DFT results

Ba5Bi5O13 in C2, No. 5, Mg in an interstitial position (Mg_i) / the study of a defect (r2SCAN, against HSE06's band edges) / mid-gap defect formation energy in the most favourable chemical-potential limit 1.83 eV / interstitial formation energy at mid-gap (elemental reference) -2.99 eV
anatase (titania), F in an interstitial position (F_i) / the study of a defect (r2SCAN, against HSE06's band edges) / mid-gap defect formation energy in the most favourable chemical-potential limit 2.04 eV / interstitial formation energy at mid-gap (elemental reference) -0.65 eV
ordered MgTe0.5Se0.5 in R3m, No. 160, Au in an interstitial position (Au_i) / the study of a defect (r2SCAN+rVV10, against HSE06's band edges, with one trapped carrier's self-interaction removed) / mid-gap defect formation energy in the most favourable chemical-potential limit 1.28 eV / interstitial formation energy at mid-gap (elemental reference) 1.28 eV
ordered Mg0.75Hg0.25Te in P-43m, No. 215, Te-site P (PTe) / the study of a defect (r2SCAN+rVV10, against HSE06's band edges, with one trapped carrier's self-interaction removed) / mid-gap defect formation energy in the most favourable chemical-potential limit 1.18 eV
T2-MgAl2C2, C-site B (BC) / the study of a defect (r2SCAN+rVV10, against HSE06's band edges) / mid-gap defect formation energy in the most favourable chemical-potential limit 1.08 eV
Ta2W2O11 in R-3m, No. 166, Ta-site Mo (MoTa) / the study of a defect (r2SCAN+rVV10, against HSE06's band edges) / mid-gap defect formation energy in the most favourable chemical-potential limit -0.43 eV
InS (indium(II) sulfide) in I4/mmm, No. 139, Na in an interstitial position (Na_i) / the study of a defect (r2SCAN, against HSE06's band edges) / mid-gap defect formation energy in the most favourable chemical-potential limit 1.73 eV / interstitial formation energy at mid-gap (elemental reference) -0.16 eV
CuHg2Be2GaTe6 in C2, No. 5, H in an interstitial position (H_i) / the study of a defect (r2SCAN+rVV10, against HSE06's band edges) / mid-gap defect formation energy in the most favourable chemical-potential limit 1.95 eV